Simulation summary

## Y3Mn2Co7 (No. 166)
r2SCAN results
Mn-site V_zz: -4.72 ×10²¹ V/m²
Mn quadrupolar asymmetry parameter η_Q: 0.00
magnitude of the Mn quadrupole coupling constant: 37.7 MHz
highest NQR transition frequency for Mn: 11.3 MHz

## epsilon-Cu3Sb (No. 59)
r2SCAN results
Sb-site V_zz: 9.51 ×10²¹ V/m²
Sb quadrupolar asymmetry parameter η_Q: 0.44
magnitude of the Sb quadrupole coupling constant: 125 MHz
highest NQR transition frequency for Sb: 36.1 MHz

## Ba3In2O5Te (No. 123)
r2SCAN results
In-site V_zz: 6.88 ×10²¹ V/m²
In quadrupolar asymmetry parameter η_Q: 0.00
magnitude of the In quadrupole coupling constant: 128 MHz
highest NQR transition frequency for In: 21.4 MHz
Te-site V_zz: 19.0 ×10²¹ V/m²
Te quadrupolar asymmetry parameter η_Q: 0.00

## TiCu3Au4 (No. 51)
r2SCAN results
Ti-site V_zz: -0.07 ×10²¹ V/m²
magnitude of the Ti quadrupole coupling constant: 0.421 MHz
highest NQR transition frequency for Ti: 0.090 MHz

## ZnRhF7 (No. 74)
r2SCAN results
Zn-site V_zz: -7.74 ×10²¹ V/m²
Zn quadrupolar asymmetry parameter η_Q: 0.02
magnitude of the Zn quadrupole coupling constant: 22.8 MHz
highest NQR transition frequency for Zn: 6.85 MHz
Rh-site V_zz: 14.4 ×10²¹ V/m²
Rh quadrupolar asymmetry parameter η_Q: 0.05

## CaRh2As2 (No. 139)
r2SCAN results
As-site V_zz: 10.2 ×10²¹ V/m²
As quadrupolar asymmetry parameter η_Q: 0.00
magnitude of the As quadrupole coupling constant: 76.9 MHz
highest NQR transition frequency for As: 38.5 MHz

## Pd2AgZn2 (No. 127)
r2SCAN results
Zn-site V_zz: -2.62 ×10²¹ V/m²
Zn quadrupolar asymmetry parameter η_Q: 0.79
magnitude of the Zn quadrupole coupling constant: 7.73 MHz
highest NQR transition frequency for Zn: 2.12 MHz

## (H3O)Br·H2O (No. 14)
r²SCAN+rVV10 results
Br-site V_zz: 5.66 ×10²¹ V/m²
Br quadrupolar asymmetry parameter η_Q: 0.52
magnitude of the Br quadrupole coupling constant: 42.2 MHz
highest NQR transition frequency for Br: 22.0 MHz

## Y3Rh2PdSn3 (No. 189)
r2SCAN results
Y-site V_zz: 3.86 ×10²¹ V/m²
Y quadrupolar asymmetry parameter η_Q: 0.39
Rh-site V_zz: 17.7 ×10²¹ V/m²
Rh quadrupolar asymmetry parameter η_Q: 0.00
Pd-site V_zz: 6.51 ×10²¹ V/m²
Pd quadrupolar asymmetry parameter η_Q: 0.00

## Ni2CuAl3 (No. 123)
r2SCAN results
Ni-site V_zz: 0.56 ×10²¹ V/m²
Ni quadrupolar asymmetry parameter η_Q: 0.00
magnitude of the Ni quadrupole coupling constant: 2.20 MHz
highest NQR transition frequency for Ni: 1.10 MHz
Cu-site V_zz: -0.67 ×10²¹ V/m²
Cu quadrupolar asymmetry parameter η_Q: 0.00

## YAuZn4 (No. 187)
r2SCAN results
Y-site V_zz: 3.72 ×10²¹ V/m²
Y quadrupolar asymmetry parameter η_Q: 0.00

## CsTlPaCl6 (No. 163)
r²SCAN+rVV10 results
Cl-site V_zz: 3.73 ×10²¹ V/m²
Cl quadrupolar asymmetry parameter η_Q: 0.55
magnitude of the Cl quadrupole coupling constant: 7.37 MHz
highest NQR transition frequency for Cl: 3.87 MHz

## Ni2Pt8Au (C2/m)
r2SCAN results
Ni-site V_zz: 4.16 ×10²¹ V/m²
Ni quadrupolar asymmetry parameter η_Q: 0.48
magnitude of the Ni quadrupole coupling constant: 16.3 MHz
highest NQR transition frequency for Ni: 8.47 MHz

## RbBe2CrF8 (No. 148)
r²SCAN+U results
Rb-site V_zz: 6.47 ×10²¹ V/m²
Rb quadrupolar asymmetry parameter η_Q: 0.00
magnitude of the Rb quadrupole coupling constant: 20.9 MHz
highest NQR transition frequency for Rb: 10.4 MHz
Be-site V_zz: -0.42 ×10²¹ V/m²
Be quadrupolar asymmetry parameter η_Q: 0.00

## YPtAl3 (I4mm)
r2SCAN results
Y-site V_zz: 5.20 ×10²¹ V/m²
Y quadrupolar asymmetry parameter η_Q: 0.00

## Nb2VRu9 (No. 123)
r2SCAN results
Nb-site V_zz: -0.36 ×10²¹ V/m²
Nb quadrupolar asymmetry parameter η_Q: 0.00
magnitude of the Nb quadrupole coupling constant: 2.77 MHz
highest NQR transition frequency for Nb: 0.462 MHz

## LaAs2 (No. 64)
r²SCAN+rVV10 results
La-site V_zz: 2.67 ×10²¹ V/m²
La quadrupolar asymmetry parameter η_Q: 0.05
magnitude of the La quadrupole coupling constant: 13.3 MHz
highest NQR transition frequency for La: 2.85 MHz

## Zn3(AsO4)2 (No. 15)
r2SCAN results
As-site V_zz: 4.08 ×10²¹ V/m²
As quadrupolar asymmetry parameter η_Q: 0.70
magnitude of the As quadrupole coupling constant: 30.7 MHz
highest NQR transition frequency for As: 16.6 MHz

## MgCr2HfS6 (No. 146)
r2SCAN results
Mg-site V_zz: 0.30 ×10²¹ V/m²
Mg quadrupolar asymmetry parameter η_Q: 0.00
magnitude of the Mg quadrupole coupling constant: 1.43 MHz
highest NQR transition frequency for Mg: 0.428 MHz
Hf-site V_zz: 2.80 ×10²¹ V/m²
Hf quadrupolar asymmetry parameter η_Q: 0.00

## SrZrPt2 (No. 123)
r2SCAN results
Sr-site V_zz: -8.51 ×10²¹ V/m²
Sr quadrupolar asymmetry parameter η_Q: 0.00
magnitude of the Sr quadrupole coupling constant: 62.8 MHz
highest NQR transition frequency for Sr: 10.5 MHz
Zr-site V_zz: 6.15 ×10²¹ V/m²
Zr quadrupolar asymmetry parameter η_Q: 0.00

## MnTaSe4 (No. 10)
r²SCAN+rVV10 results
Mn-site V_zz: 2.20 ×10²¹ V/m²
Mn quadrupolar asymmetry parameter η_Q: 0.21
magnitude of the Mn quadrupole coupling constant: 17.6 MHz
highest NQR transition frequency for Mn: 5.23 MHz
Ta-site V_zz: 14.8 ×10²¹ V/m²
Ta quadrupolar asymmetry parameter η_Q: 0.54

## Mg3RhIr2Ga3 (No. 189)
r2SCAN results
Ga-site V_zz: 9.19 ×10²¹ V/m²
Ga quadrupolar asymmetry parameter η_Q: 0.36
magnitude of the Ga quadrupole coupling constant: 38.0 MHz
highest NQR transition frequency for Ga: 19.4 MHz

## CrSeI (Cmcm)
r²SCAN+rVV10 results
I-site V_zz: -32.4 ×10²¹ V/m²
I quadrupolar asymmetry parameter η_Q: 0.03
magnitude of the I quadrupole coupling constant: 539 MHz
highest NQR transition frequency for I: 162 MHz

## C8H4F3NO3 (No. 62)
r²SCAN+rVV10 results
N-site V_zz: -2.44 ×10²¹ V/m²
N quadrupolar asymmetry parameter η_Q: 0.08
magnitude of the N quadrupole coupling constant: 1.20 MHz
highest NQR transition frequency for N: 0.926 MHz